First-principles data

formula & space group & case & method & remark & result \\
\hline
wurtzite ZnO & - & vacancy-assisted diffusion of substitutional Mg on Zn sites, doubly negative & r2SCAN & - & migration barrier (within the (0 0 1) plane) 1.00 eV; top of the highest hop in which the guest moves 0.91 eV; upper bound on the migration barrier (in all three dimensions) 1.27 eV \\
3C-SiC & - & S_{i} diffusion, doubly positive & r2SCAN & this method missed its lab check & migration barrier (in all three dimensions) 2.47 eV \\
SnO2 & - & N migration by the vacancy mechanism, rutile, on O's site, paired with a vacancy of O, charge +1 & r2SCAN & this method missed its lab check & migration barrier (along [0 0 1]) 1.96 eV \\
Ge5As2Te8 & P-3m1 & Te vacancy hopping, path: the easiest & r2SCAN+rVV10 on a learned potential's paths & - & migration barrier 1.01 eV \\
β-Ga2O3 & - & Pt_{i} diffusion, doubly positive & r2SCAN & this method missed its lab check & migration barrier (along [0 1 0]) 1.21 eV \\
HfO2 & - & Cr migration by the interstitial mechanism, polar orthorhombic, charge +3, unpaired electrons: 3 & RPA+ on HSE06's orbitals & this method missed its lab check & migration barrier (along [0 0 1]) 3.40 eV \\
diamond-cubic C & - & N_{i} diffusion, net charge 0, unpaired electrons: 1 & HSE06 & - & migration barrier (in all three dimensions) 1.93 eV \\
zincblende AlAs & - & Cl_{i} diffusion, singly negative & r2SCAN & r2SCAN's barrier changed by -0.40 eV from the smaller supercell to the larger, so it may not be converged in the cell's size & migration barrier (in all three dimensions) 1.24 eV \\
SnTa3S6 & P63/mcm & S vacancy hopping, path: the easiest & r2SCAN on a learned potential's paths & - & migration barrier 1.96 eV \\
hexagonal La2O3 & - & C_{i} diffusion, net charge +4 & r2SCAN & The lowest form's or the saddle's largest moves, in the smaller cell and then in HSE06, add up to over 0.8 Å, so HSE06's value is less sure; this method missed its lab check & migration barrier (within the (0 0 1) plane) 1.44 eV \\
anatase TiO2 & - & vacancy-assisted diffusion of substitutional Hf on Ti sites, net charge -4 & HSE06 & The r2SCAN search in 216 sites also met a path whose top is at only about 2.3 eV; this method missed its lab check & migration barrier (within the (1 0 -1) plane) 2.83 eV \\
zincblende GaSb & - & Cr_{i} diffusion, singly positive, unpaired electrons: 5 & HSE06 & - & migration barrier (in all three dimensions) 0.42 eV \\
Si2N2O & Cmc21 & Zn migration by the interstitial mechanism, orthorhombic, charge 0 & HSE06 & - & migration barrier (along [0 0 1]) 0.48 eV \\
tetragonal SnO & - & Cl_{i} diffusion, singly negative & RPA+ on r2SCAN's orbitals & this method missed its lab check & migration barrier (within the (0 0 1) plane) 0.08 eV \\
TiSn3O8 & Immm & O vacancy hopping, ion charge: -2, path: the easiest & r2SCAN on a learned potential's paths & - & migration barrier 1.21 eV \\
ordered InAs0.875P0.125 & F-43m & In vacancy hopping, ion charge: 3, path: the easiest & r2SCAN+rVV10 on a learned potential's paths & - & migration barrier 1.61 eV \\
wurtzite BeO & - & Pt_{i} diffusion, doubly positive & HSE06 & - & migration barrier (in all three dimensions) 1.16 eV \\
HfZrO4 & - & H migration by the interstitial mechanism, ordered ferroelectric, charge +1 & RPA+ on HSE06's orbitals & this method missed its lab check & migration barrier (within the (0 1 0) plane) 0.88 eV \\
GaP & - & Zn migration by the interstitial mechanism, zinc-blende, charge 0 & CCSD(T) embedded in RPA+ & The program warned of gap_may_close; The region's orbitals weren't clearly set apart from the rest in both structures, so the two regions may not be alike & migration barrier (in all three dimensions) 1.13 eV \\
hexagonal BN & - & Ag_{i} diffusion, singly positive & RPA+ on HSE06's orbitals & In this method r2SCAN's two structures are level within 0.03 eV, so they probably aren't its own minimum and saddle, and its own barrier may be higher; this method missed its lab check & migration barrier (within the (0 0 1) plane) 0.02 eV \\
orthorhombic YF3 & - & Li_{i} diffusion, singly positive & HSE06 & - & migration barrier (along [0 1 0]) 1.08 eV \\
CdTe & - & As migration by the interstitial mechanism, zinc-blende, charge +1 & RPA+ on r2SCAN's orbitals & r2SCAN's gap at that k-point is only 0.33 eV in one structure, and the RPA is unsure at small gaps; this method missed its lab check & migration barrier (in all three dimensions) 0.60 eV \\